Computed values

With DFT (r2SCAN), we obtain for CdBeO2 (cadmium beryllium oxide) (space group I-42d) (at 300 K) a lattice thermal conductivity (a) of 9.2 W/(m K), a lattice thermal conductivity (b) of 9.2 W/(m K) and a lattice thermal conductivity (c) of 8.3 W/(m K).